Simulation summary

Ti2Ag2InGa (P-6m2, #187)
functional: HSE06
calculated band gap: 0.00 eV

Hg4MnAl2Te8 (I-4m2, #119)
functional: HSE06
calculated band gap: 1.43 eV